First-principles data

hybrid DFT (HSE06) predicts that HfNF (No. 166) has a theoretical least direct gap of 3.64 eV, a theoretical band gap with spin-orbit coupling of 3.63 eV and a theoretical least direct gap with spin-orbit coupling of 3.63 eV.
hybrid DFT (HSE06) predicts that C10H26Cl2MgN6O8 (P-1) has a theoretical least direct gap of 4.62 eV and a theoretical band gap with spin-orbit coupling of 4.51 eV.